Ti₂CuAu (P4mm) was studied in DFT (r2SCAN), where its reflectivity for light of wavelength 450 nm equals 47 %, its reflectivity for light of wavelength 550 nm equals 62 %, its reflectivity for light of wavelength 633 nm equals 60 % and its reflectivity for light of wavelength 650 nm equals 59 %. Within r2SCAN+U, TmFe₂O₄ (C2/m) is found to have a reflectivity for light of wavelength 450 nm of 12 %, a reflectivity for light of wavelength 550 nm of 11 %, a reflectivity for light of wavelength 633 nm of 12 % and a reflectivity for light of wavelength 650 nm of 12 %. silver antimony diselenide (AgSbSe₂) (Cm) was studied in r2SCAN+rVV10, where its reflectivity for light of wavelength 450 nm equals 47 %, its reflectivity for light of wavelength 550 nm equals 58 %, its reflectivity for light of wavelength 633 nm equals 59 % and its reflectivity for light of wavelength 650 nm equals 58 %. Within DFT (r2SCAN), Mo₁₂PtSi₃ (Pmmm) is found to have a reflectivity for light of wavelength 450 nm of 61 %, a reflectivity for light of wavelength 550 nm of 62 %, a reflectivity for light of wavelength 633 nm of 64 % and a reflectivity for light of wavelength 650 nm of 64 %. LaRuRh2Ga4 (R-3m) was studied in DFT (r2SCAN), where its reflectivity for light of wavelength 450 nm equals 44 %, its reflectivity for light of wavelength 550 nm equals 46 %, its reflectivity for light of wavelength 633 nm equals 48 % and its reflectivity for light of wavelength 650 nm equals 49 %. In₄AsSe₃ (I4/mmm) was studied in r2SCAN+rVV10, where its reflectivity for light of wavelength 450 nm equals 42 %, its reflectivity for light of wavelength 550 nm equals 28 %, its reflectivity for light of wavelength 633 nm equals 17 % and its reflectivity for light of wavelength 650 nm equals 18 %. Within DFT (r2SCAN), LaCoAl4 (Pmma) is found to have a reflectivity for light of wavelength 450 nm of 53 %, a reflectivity for light of wavelength 550 nm of 57 %, a reflectivity for light of wavelength 633 nm of 57 % and a reflectivity for light of wavelength 650 nm of 57 %. SrZn₃Sn₂ (C2/m) was studied in DFT (r2SCAN), where its reflectivity for light of wavelength 450 nm equals 60 %, its reflectivity for light of wavelength 550 nm equals 60 %, its reflectivity for light of wavelength 633 nm equals 59 % and its reflectivity for light of wavelength 650 nm equals 59 %. Zr₂Pt₄AlSi₃ (P-4m2) was studied in DFT (r2SCAN), where its reflectivity for light of wavelength 450 nm equals 44 %, its reflectivity for light of wavelength 550 nm equals 52 %, its reflectivity for light of wavelength 633 nm equals 51 % and its reflectivity for light of wavelength 650 nm equals 51 %. Within DFT (r2SCAN), TaCrMnGa (F-43m) is found to have a reflectivity for light of wavelength 450 nm of 56 %, a reflectivity for light of wavelength 550 nm of 55 %, a reflectivity for light of wavelength 633 nm of 51 % and a reflectivity for light of wavelength 650 nm of 51 %. Within DFT (r2SCAN), Y₂RhCu (P2₁/m) is found to have a reflectivity for light of wavelength 450 nm of 52 %, a reflectivity for light of wavelength 550 nm of 50 %, a reflectivity for light of wavelength 633 nm of 52 % and a reflectivity for light of wavelength 650 nm of 52 %. ZrNbAs (Pmmn) was studied in DFT (r2SCAN), where its reflectivity for light of wavelength 450 nm equals 53 %, its reflectivity for light of wavelength 550 nm equals 54 %, its reflectivity for light of wavelength 633 nm equals 53 % and its reflectivity for light of wavelength 650 nm equals 53 %.